Formula  Symmetry  System  Method  Remark  Result  observed
MgTa4VO12  P1, #1  temperature: 300  HSE  without scattering by spins  lattice contribution to the thermal conductivity at 300 K, maximum over all directions (Boltzmann transport, HSE06) 9.44 W/mK; average isotopically pure lattice thermal conductivity at 300 K (BTE, HSE06) 8.07 W/mK; phonon thermal conductivity along a at 300 K from the BTE with HSE06 force constants 8.30 W/mK; HSE06-BTE κl ∥ b at 300 K 9.38 W/mK; component of the lattice thermal conductivity tensor along c at 300 K (DFT-HSE06, BTE) 6.57 W/mK  -
MgAl2O4 spinel  Fd-3m  temperature: 300  HSE  -  lattice contribution to the thermal conductivity at 300 K, maximum over all directions (Boltzmann transport, HSE06) 36.10 W/mK; average isotopically pure lattice thermal conductivity at 300 K (BTE, HSE06) 36.67 W/mK; relative weight of the four-phonon channel in the scattering of phonons that carry heat, from HSE06-based Boltzmann transport at 300 K 2.5 %; phonon mean free path at 50% cumulative lattice thermal conductivity at 300 K (BTE, HSE06) 88.9 nm; phonon thermal conductivity along a at 300 K from the BTE with HSE06 force constants 36.10 W/mK; HSE06-BTE κl ∥ b at 300 K 36.10 W/mK  thermal conductivity 15 W/(m K) (ceramic)
Zn2TaN3  Cmc2_1, #36  temperature: 300  HSE  -  lattice contribution to the thermal conductivity at 300 K, maximum over all directions (Boltzmann transport, HSE06) 24.01 W/mK; average isotopically pure lattice thermal conductivity at 300 K (BTE, HSE06) 22.76 W/mK; relative weight of the four-phonon channel in the scattering of phonons that carry heat, from HSE06-based Boltzmann transport at 300 K 6.5 %; phonon mean free path at 50% cumulative lattice thermal conductivity at 300 K (BTE, HSE06) 116.7 nm; phonon thermal conductivity along a at 300 K from the BTE with HSE06 force constants 20.47 W/mK; HSE06-BTE κl ∥ b at 300 K 21.11 W/mK  -
ScGaO3  R-3, #148  -  HSE  -  lattice contribution to the thermal conductivity at 300 K, maximum over all directions (Boltzmann transport, HSE06) 10.84 W/mK  -
Mg2GaSbO6  R3, #146  temperature: 300  HSE  -  lattice contribution to the thermal conductivity at 300 K, maximum over all directions (Boltzmann transport, HSE06) 12.77 W/mK; average isotopically pure lattice thermal conductivity at 300 K (BTE, HSE06) 11.86 W/mK; relative weight of the four-phonon channel in the scattering of phonons that carry heat, from HSE06-based Boltzmann transport at 300 K 4.2 %; phonon mean free path at 50% cumulative lattice thermal conductivity at 300 K (BTE, HSE06) 65.8 nm; phonon thermal conductivity along a at 300 K from the BTE with HSE06 force constants 11.26 W/mK; HSE06-BTE κl ∥ b at 300 K 11.26 W/mK  -